First-principles data

Q: What does rev-vdW-DF2 give for W2V2SeTe7 [P3m1]?
A: The volume of the unit cell is 295.7 Å³, the number of atoms in the cell is 12 and the volume per atom is 24.64 Å³.

Q: What does r2SCAN+rVV10 give for CsAcTe2 [R-3m, rhombohedral]?
A: The volume of the unit cell (hexagonal axes) is 548.5 Å³ and the number of formula units Z is 3.

Q: What does PBEsol give for InAlPSb [P2221, orthorhombic]?
A: The volume of the unit cell is 215.8 Å³ and the number of formula units Z is 2.

Q: What does r2SCAN+rVV10 give for RbAlS2 [C2, monoclinic]?
A: The volume of the unit cell is 809.3 Å³, the number of atoms in the cell is 32 and the volume per atom is 25.29 Å³.

Q: What does r2SCAN+U give for CsBa2CoO4 [Cmcm, orthorhombic]?
A: The volume of the unit cell (Z = 4) is 658.2 Å³.

Task: estimate the r2SCAN result for praseodymium oxyselenide [Amm2, orthorhombic].
Answer: volume of the unit cell (10 atoms) 214.9 Å³

Q: What does PBEsol give for CsCl-type MnPd (remark: not the ground state)?
A: The volume of the unit cell is 28.91 Å³ and the number of formula units Z is 1.

Task: estimate the r2SCAN result for ordered Mg0.25Cd0.75S [C2/m, monoclinic].
Answer: volume of the unit cell (16 atoms) 314.7 Å³ and volume per atom 19.67 Å³

Task: estimate the PET-OMat-S+D3(BJ) (machine-learned potential) result for CsCdP [P4/nmm, tetragonal].
Answer: volume of the unit cell 173.8 Å³ and number of formula units Z 2

Task: estimate the PBEsol result for Ca3Sc4O9 [R3, rhombohedral].
Answer: volume of the unit cell (hexagonal axes) 610.8 Å³ and number of formula units Z 3

Q: What does r2SCAN give for YIr2B2C [I4/mmm, tetragonal]?
A: The volume of the unit cell (Z = 2) is 150.0 Å³ and the volume per atom is 12.50 Å³.

Task: estimate the r2SCAN result for Ru2AlB2 [Cmmm, orthorhombic].
Answer: volume of the unit cell 105.1 Å³ and number of formula units Z 2

Task: estimate the LDA result for GeH [P42/mmc].
Answer: volume of the unit cell 45.59 Å³ and number of atoms in the cell 4

Q: What does PBEsol give for Zr2N2S [I4/mmm, tetragonal]?
A: The volume of the unit cell is 202.4 Å³ and the number of formula units Z is 2.

Q: What does r2SCAN+SOC give for NiCu2Zn3 [P4/mmm, tetragonal]?
A: The volume of the unit cell is 72.99 Å³ and the number of formula units Z is 1.

Q: What does PBEsol give for ZnNi2In [P4/mmm, tetragonal]?
A: The volume of the unit cell (4 atoms) is 53.01 Å³.

Task: estimate the MACE-MPA-0 (machine-learned potential) result for KScNb2O6 [I-42m, tetragonal].
Answer: volume of the unit cell (20 atoms) 250.5 Å³

Q: What does PBEsol give for L12 TaCo3 [Pm-3m, cubic]?
A: The volume of the unit cell (4 atoms) is 46.10 Å³.

Q: What does PBEsol give for rhombohedral LaGaO3 [R-3c]?
A: The volume of the unit cell (hexagonal axes, 30 atoms) is 351.1 Å³.

Task: estimate the r2SCAN result for HgZn2BeTe4 [P-42m].
Answer: volume of the unit cell 228.4 Å³ and number of atoms in the cell 8

Task: estimate the PET-OMAD-S (machine-learned potential) result for Sr3VPO8 [R3m, rhombohedral].
Answer: volume of the unit cell (hexagonal axes) 516.2 Å³, number of atoms in the cell 39 and volume per atom 13.24 Å³

Task: estimate the SevenNet-0 (machine-learned potential) result for RbTlSc2S4 [P-6m2].
Answer: volume of the unit cell 194.0 Å³ and number of formula units Z 1

Q: What does PBEsol give for Gd2TiAlO6 [P4/mmm, tetragonal]?
A: The volume of the unit cell is 108.7 Å³, the number of atoms in the cell is 10 and the volume per atom is 10.87 Å³.

Q: What does SevenNet-0 (machine-learned potential) give for Ni4SiGe3 [Pm, monoclinic]?
A: The volume of the unit cell is 106.1 Å³ and the number of formula units Z is 1.